DFT results

Task: estimate the r2SCAN+rVV10 result for C4H6N4O2 [Cmcm].
Answer: energy above the hull (EAH) 77 meV atom⁻¹, cohesion energy 4.79 eV per atom and ρ 1.73 g/cm^3

Task: estimate the r2SCAN+U result for Cs2CeInCl6 [Pmmn].
Answer: energy above the hull (EAH) 48 meV atom⁻¹ and ρ 3.11 g/cm^3

Task: estimate the r2SCAN result for Na3NiRh3S8 [R-3m].
Answer: energy above the hull (EAH) 22 meV atom⁻¹, cohesion energy 4.01 eV per atom and ρ 4.15 g/cm^3

Q: What does r2SCAN+rVV10 give for NaCu3TiTe4 [P-43m]?
A: The energy above the hull (EAH) is 62 meV atom⁻¹, the cohesion energy is 3.62 eV per atom, the ρ is 5.33 g/cm^3 and the formation energy E_f calculated with spin–orbit coupling (SOC) is -0.452 eV per atom.